First-principles data

LiSrYH4F2 in I4mm; r2SCAN; minimum splitting between the top two valence bands near the VBM: 1.44 eV; smallest principal effective mass of holes: 1.25 mₑ; hole effective mass in the heaviest direction: 1.66 mₑ; depth of the highest opposite-spin valence state below the valence band maximum: 0.00 eV; energy separation between the highest and second-highest valence bands at the VBM k-point: 1.60 eV